Calculated properties

Within PBE+U, Eu$_2$BO$_3$Br (P2$_1$/c) is found to have a unit cell volume (Z = 4) of 518.8 Å³ and a volume per atom of 18.53 Å³.

Within PBE, TaWMo (P3m1) is found to have a unit-cell volume (Z = 1) of 49.81 Å³.

AuCuSn$_2$ (R3) was studied in RPBE, where its unit-cell volume (hexagonal axes) equals 817.1 Å³ and its number of formula units Z equals 9.

Within r2SCANh, Cr2SiO4 (Fddd) is found to have a cell volume (Z = 8) of 610.4 Å³ and a volume per atom of 10.90 Å³.

paraguanajuatite (bismuth selenide) was studied in rev-vdW-DF2, where its unit cell volume (hexagonal axes, 15 atoms) equals 436.5 Å³.

In$_2$MnSnS$_4$ (I$\bar{4}$2m) was studied in r2SCAN, where its unit-cell volume equals 398.0 Å³ and its number of formula units Z equals 2.

Within EAM (force field), Zr8Co6PdPt (P2/m) is found to have a unit cell volume (Z = 1) of 273.4 Å³ and a volume per atom of 17.09 Å³.

Y$_4$Ni$_4$I (P$\bar{3}$m1) was studied in r2SCAN+rVV10, where its cell volume V equals 205.4 Å³, its number of atoms in the cell equals 9 and its volume per atom equals 22.82 Å³.

CoNiSi (F-43m) was studied in LDA, where its cell volume (12 atoms) equals 143.5 Å³.

RbLi2Au3 (P-3m1) was studied in r2SCAN+SOC, where its unit cell volume equals 136.3 Å³, its number of formula units Z equals 1 and its volume per atom equals 22.71 Å³.

Within PET-OMat-S+D3(BJ) (machine-learned potential), In2GaAs3 (Cc) is found to have a conventional cell volume (Z = 4) of 637.7 Å³.

In$_3$Al$_3$P$_3$Sb$_2$As (P1) was studied in PBE, where its cell volume equals 640.4 Å³ and its number of atoms in the cell equals 24.

Sr$_5$Ca$_3$Mn$_4$Fe$_4$O$_{24}$ (Cm) was studied in r2SCAN+U, where its unit cell volume equals 880.8 Å³, its number of formula units Z equals 2 and its volume per atom equals 11.01 Å³.

RhNiAgRu$_3$ (Amm2) was studied in r2SCAN, where its unit cell volume equals 166.5 Å³, its number of atoms in the cell equals 12 and its volume per atom equals 13.87 Å³.

Within SevenNet-l3i5 (machine-learned potential), MoAl$_3$ (I4/mmm) is found to have a conventional cell volume (Z = 2) of 121.9 Å³ and a volume per atom of 15.24 Å³.

Within HSE06+D3, In3AsSe3 (P3m1) is found to have a unit-cell volume of 185.7 Å³ and a number of atoms in the cell of 7.

Within PBE, VMoGe$_4$ (P2$_1$/m) is found to have a unit cell volume (Z = 2) of 192.4 Å³.

Within r2SCAN+rVV10, YAu$_3$P$_2$ (Cm) is found to have a unit cell volume (Z = 12) of 1531 Å³ and a volume per atom of 21.26 Å³.

Zr$_8$ZnCdGa$_2$ (P422) was studied in HSEsol, where its cell volume V equals 243.3 Å³ and its number of atoms in the cell equals 12.

Within PBEsol, ZnBeSeTe (P3m1) is found to have a unit cell volume of 268.1 Å³, a number of formula units Z of 3 and a volume per atom of 22.34 Å³.

Within PBEsol, PbAg₄SiS₆ (Cm) is found to have a conventional cell volume (24 atoms) of 540.7 Å³.

hexagonal perovskite barium vanadium sulfide was studied in r2SCAN, where its volume of the unit cell equals 224.1 Å³, its number of atoms in the cell equals 10 and its volume per atom equals 22.41 Å³.

Ca$_2$HgO$_3$ (R$\bar{3}$m) was studied in HSE06, where its volume of the conventional unit cell (hexagonal axes, 18 atoms) equals 290.1 Å³ and its volume per atom equals 16.12 Å³.

Within r2SCAN, AuGaS$_2$ (I$\bar{4}$2d) is found to have a unit cell volume (Z = 4) of 342.9 Å³.

Within r2SCAN+rVV10, SrY$_5$Te$_6$ (C2/m) is found to have a unit cell volume of 717.8 Å³, a number of formula units Z of 2 and a volume per atom of 29.91 Å³.

Lu5W2N5 (I4/mmm) was studied in r2SCAN, where its unit cell volume equals 331.4 Å³ and its number of formula units Z equals 2.

WC-type niobium nitride was studied in PET-MAD-S 1.6 (machine-learned potential), where its unit cell volume (2 atoms) equals 21.92 Å³.

CaCdF$_4$ (P4/mmm) was studied in r2SCAN, where its unit-cell volume (6 atoms) equals 79.32 Å³.

Within r2SCAN+rVV10, Sr$_2$Eu$_2$Sb$_2$O (I4/mmm) is found to have a conventional cell volume of 407.4 Å³, a number of atoms in the cell of 14 and a volume per atom of 29.10 Å³.

Within r2SCAN+rVV10, CaO$_2$ (calcium peroxide) (I4/mmm) is found to have a cell volume V of 70.68 Å³ and a number of formula units Z of 2.

InB$_3$P$_4$ (P$\bar{4}$m2) was studied in GFN1-xTB (tight binding), where its volume of the conventional unit cell (Z = 1) equals 120.2 Å³ and its volume per atom equals 15.03 Å³.

Ag (Fm-3m) was studied in PBEsol, where its conventional cell volume equals 66.59 Å³, its number of atoms in the cell equals 4 and its volume per atom equals 16.65 Å³.